Simulation summary

| Crystal | Space group | System | Functional | Remark | Substitution energy [eV] |
|---|---|---|---|---|---|
| orthorhombic ordered W1.5Mo1.5Al | Pmm2 | Si dopant on an Al site (site 1 of 2), 1 out of 8 | PBEsol | - | -0.39 |
| tetragonal NbIr | P4/mmm | Cd dopant on an Ir site, 1 out of 16 | HSE06 | doubtful: it includes the strain energy of another functional's geometry | 1.55 |